| formula | space group | functional | V rms displacement from equilibrium along a, ⟨u_a²⟩^(1/2), at 298 K [Å] | root-mean-square displacement of vanadium atoms along b at 298 K [Å] | V c-axis RMS displacement at 298 K [Å] | Se rms displacement from equilibrium along a, ⟨u_a²⟩^(1/2), at 298 K [Å] | root-mean-square displacement of selenium atoms along b at 298 K [Å] | Se c-axis RMS displacement at 298 K [Å] |
|---|---|---|---|---|---|---|---|---|
| CrTiVSe4 | Cm | r2SCAN | 0.082 | 0.078 | 0.081 | 0.080 | 0.078 | 0.078 |